DFT results

r2SCAN gives AuKCs (Pnma, #62) a magnetic moment of 0.00 μB/atom.